First-principles data

Calculations on a random alloy of ZnSn0.75Ge0.25As2 (space group I-42d) with r2SCAN+rVV10 yield an alloy formation energy relative to the end members of 5.1 meV atom⁻¹, an interaction parameter of mixing Ω_mix of 0.109 eV per shared site, a ρ_calc of 5.51 g cm⁻³ and a relative volume deviation from Vegard's law of 0.1 %.

With r2SCAN meta-GGA, we obtain for GaHO5S (space group C2/c) a calculated lowest direct bandgap of 4.97 eV.